DFT results

EAM (force field) predicts that CoNi3Pt2 in P-3m1 has an isotropic shear modulus μ (Hill approximation) of 60.50 GPa, a Young's modulus (Voigt–Reuss–Hill average) of 163.9 GPa, an elastic constant C11 of 282.5 GPa, an elastic constant C12 of 150.3 GPa, an elastic constant C13 of 131.2 GPa and an elastic constant C33 of 303.4 GPa.
PET-MAD-S 1.6 (machine-learned potential) gives cadmium selenide in R3m (-3% [1-100] uniaxial strain) a strain energy E_s of 3.517 meV/atom and a longitudinal stress in uniaxial tension (+) or compression (−) of -1.221 GPa.
DFT (r2SCAN) gives BrCSc2 in R-3m a G of 62 GPa and an elastic modulus of 150 GPa.
r2SCAN+U+rVV10 gives Cl5Cs3Cu in I422 a formation energy per atom of -1.8 eV/atom.
DFT (r2SCAN) predicts that ErGa4V2 in I4/mmm has a net spin moment of 0.4 Bohr magnetons per atom.
r2SCAN+rVV10 gives P63/mmc Ti(0001) on P-6m2 NbN(10-11) a work of separation W_sep of 4.17 J/m², a closest atomic contact across the interface of 2.20 Å and a contact potential difference V_CPD of 1.05 eV.
DFT (r2SCAN) predicts that the (010) surface of Mg2S3Zn in Cc (MgZnS2 termination above Mg2S2) has a specific surface energy of 0.6 J/m².
DFT (LDA) predicts that AlCa2Tl3 in Cm has a DOS near E_F (about ±0.2 eV) of 0.426 states/eV per atom.